First-principles data

At the HSE06 + spin-orbit coupling level, monoclinic Ca2N2F [C2/c] shows an undoped Seebeck coefficient α at 300 K (scattering rate ∝ DOS) of 6 μV/K, an undoped Seebeck coefficient α at 600 K (scattering rate ∝ DOS) of 12 μV/K and an undoped Seebeck coefficient α at 900 K (scattering rate ∝ DOS) of 17 μV/K. At the r²SCAN level, rhombohedral Tl2HfW3O12 [R-3m] shows a Tl 6s electron count per atom (filled states) of 1.9, an occupied Tl 6s band center relative to the valence band maximum of -2.68 eV, a Tl 6p electron count per atom (filled states) of 0.4, an occupied Tl 6p band center relative to the valence band maximum of -2.30 eV, a Hf 5d electron count per atom (filled states) of 1.7 and an occupied Hf 5d band center relative to the valence band maximum of -2.84 eV. According to r2SCAN + spin-orbit coupling, triclinic (C6H8N2)(C6Br2F4) [P-1] has a VB spin splitting of 0.00 meV, a spin-splitting coefficient αVB of 0.00 eV Å, a conduction-electron spin splitting of 0.00 meV and a coefficient α of the linear-in-k spin splitting in the conduction band of 0.00 eV Å. According to MACE-MPA-0 (machine-learned potential), monoclinic La2Sn2S3OCl2 [Pm] has an E_f of -1.79 eV atom⁻¹. At the r2SCAN0 level, Mg8Sc15SbO32 [R-3m] shows a crystallographic density Dx of 3.72 g/cm^3 and a signed distance to the hull of all other phases (positive above) of 92 meV per atom. At the r2SCAN+U level, gillespite-type CaCrSi4O10 (at a temperature of 300 K) shows a κL along c of 1.0 W/m-K. At the r²SCAN level, rhombohedral Sc4ZnGaAl2 [R-3m] shows an interband part of Im ε(ω) at a photon energy of 0.5 eV of 1.9, an interband part of Im ε(ω) at a photon energy of 0.75 eV of 7.7, an interband part of Im ε(ω) at a photon energy of 1 eV of 12, an interband part of Im ε(ω) at a photon energy of 1.25 eV of 20, an interband part of Im ε(ω) at a photon energy of 1.5 eV of 38 and an interband part of Im ε(ω) at a photon energy of 2 eV of 26. According to r²SCAN, CoNi7 [I4/mmm] has a N(E) within ~0.2 eV of EF of 1.145 states/eV per atom, a degree of spin polarisation around EF of -76.66 % and a largest single-site spin moment (m_max) of 1.919 μB. According to r²SCAN, cubic TiTaVIr [F-43m] has a CIELAB lightness L* of 82, a CIELAB a* (+ red, − green) of -1, a CIELAB b* of 1 and a metric chroma C*ab of 1. At the r²SCAN level, half-Heusler LiCdAs [F-43m] (at a temperature of 300 K) shows a median mean free path of heat carriers of 200 nm, a median vg (heat carriers) of 2.4 km/s and a median phonon lifetime (heat-carrying modes) of 67 ps. According to r²SCAN, MgCrPt2 [P4/mmm] has an E_f of -0.61 eV atom⁻¹. At the GGA-PBEsol level, Zr4NbN4 [I4/m] shows a N(E) within ~0.2 eV of EF of 0.348 states/eV per atom, a G_Hill of 140.2 GPa, an aggregate Young's modulus Y (VRH) of 352.1 GPa, an elastic constant C11 of 462.6 GPa, an elastic constant C12 of 168.9 GPa and an elastic constant C13 of 103.8 GPa. At the HSE06+D3 level, orthorhombic ZnGa2S4 (zinc thiogallate) [Pnma] shows an E_f of -0.82 eV atom⁻¹. At the r2SCAN+rVV10 level, hexagonal CsRb4CuP2 [P63/mmc] shows an electron band mass of 0.31 m_0. According to TPSS, WNi3Cu2 [P4/mmm] (remark: doubtful: it includes the strain energy of another functional's geometry) has an E_f of 0.04 eV atom⁻¹. According to r2SCAN+rVV10, triclinic C9H12Cl2NO4P [P-1] has a m*_DOS (electrons) of 5.3 m_0, an effective density of states at the conduction band edge at 300 K of 3.1e+20 cm⁻³, an energy separation between the two lowest conduction bands of 0.39 eV, a hole mass of 17 m_0, an effective hole mass for density of states calculations of 12 m_0 and a NV (300 K) of 1e+21 cm⁻³.